DFT results

Task: estimate the DFT-r2SCAN result for TaMnPt2Sn2 (space group P-4m2).
Answer: unit-cell volume (6 atoms) 121.5 Å³

Q: What does DFT-r2SCAN give for TlLiRb2F6 (space group Fm-3m, no. 225)?
A: The unit-cell volume is 613.2 Å³ and the number of formula units Z is 4.

Task: estimate the PET-OMat-S (machine-learned potential) result for AuW3 (space group Pm-3n, no. 223).
Answer: unit-cell volume (Z = 2) 131.1 Å³

Task: estimate the SevenNet-l3i5 (machine-learned potential) result for ordered Ti0.8Zr0.2 (space group I4/m, no. 87) (remark: doubtful: it relaxed to a cell whose proportions differ from the given one's by over 8%).
Answer: unit-cell volume (10 atoms) 186.1 Å³ and volume per atom 18.61 Å³

Task: estimate the r²SCAN+SOC result for Rh5WMo2 (space group Amm2, no. 38).
Answer: unit-cell volume (Z = 2) 228.4 Å³

Q: What does DFT-r2SCAN give for AlTa3Zr2 (space group Cmmm, no. 65)?
A: The unit-cell volume is 229.7 Å³ and the number of formula units Z is 2.

Task: estimate the DFT-PBEsol result for In2GaAl2As5 (space group R3m).
Answer: unit-cell volume (hexagonal axes, 30 atoms) 746.1 Å³

Task: estimate the DFT-PBEsol result for La2SSe2 (space group Immm).
Answer: unit-cell volume (10 atoms) 326.2 Å³

Q: What does DFT-PBEsol give for Al3Ag4 (space group R3, no. 146)?
A: The unit-cell volume (hexagonal axes) is 338.4 Å³ and the number of formula units Z is 3.

Q: What does DFT-PBEsol give for Ta (space group Im-3m)?
A: The unit-cell volume (2 atoms) is 35.28 Å³.

Q: What does DFT-r2SCAN give for In2Rh (space group Fm-3m, no. 225)?
A: The unit-cell volume (Z = 4) is 252.5 Å³.

Q: What does DFT-r2SCAN give for Sn4AuRb5 (space group Cm, no. 8)?
A: The unit-cell volume (40 atoms) is 1928 Å³.

Q: What does DFT (LDA) give for Zn3MgTe2SSe (space group Amm2, no. 38)?
A: The unit-cell volume is 396.2 Å³ and the number of formula units Z is 2.

Q: What does DFT-PBEsol give for AlGa2In2Sb5 (space group C2, no. 5) (remark: doubtful: it relaxed to a cell whose proportions differ from the given one's by over 8%)?
A: The unit-cell volume is 622.2 Å³ and the number of formula units Z is 2.

Task: estimate the optB88-vdW result for Pd2TeSe6 (space group P-31m).
Answer: unit-cell volume (9 atoms) 205.1 Å³

Q: What does r²SCAN+rVV10 give for Ag2SrGeTe4 (space group I222, no. 23)?
A: The unit-cell volume is 487.2 Å³ and the number of formula units Z is 2.

Q: What does r²SCAN+U give for AcUHfO6 (space group P-31c)?
A: The unit-cell volume is 291.6 Å³, the number of formula units Z is 2 and the volume per atom is 16.20 Å³.

Task: estimate the WC result for RuFe2YLa2Si6 (space group C2/m, no. 12).
Answer: unit-cell volume (Z = 2) 424.7 Å³

Q: What does r²SCAN+rVV10 give for Li2SbAsTe4 (space group Cm)?
A: The unit-cell volume (Z = 2) is 430.2 Å³.

Task: estimate the DFT (LDA) result for InCu (space group R-3m, no. 166).
Answer: unit-cell volume (hexagonal axes, 6 atoms) 100.6 Å³ and volume per atom 16.77 Å³

Q: What does DFT-r2SCAN give for EuAs2O4I (space group P4/mmm, no. 123)?
A: The unit-cell volume (Z = 1) is 129.6 Å³.

Q: What does r²SCAN+rVV10 give for CaTeO3 (calcium tellurite) (space group Pca21, no. 29)?
A: The unit-cell volume is 672.0 Å³, the number of formula units Z is 8 and the volume per atom is 16.80 Å³.

Task: estimate the r²SCAN+D3(BJ) result for TaSrN2 (space group R-3m, no. 166).
Answer: unit-cell volume (hexagonal axes, Z = 3) 156.3 Å³

Task: estimate the DFT (LDA) result for AgZrS2 (space group R3m).
Answer: unit-cell volume (hexagonal axes) 217.1 Å³ and number of atoms in the cell 12